According to DFT (r2SCAN), wolframite-type ReMnO4 has a unit cell volume of 133.9 Å³, a number of formula units Z of 2 and a volume per atom of 11.16 Å³.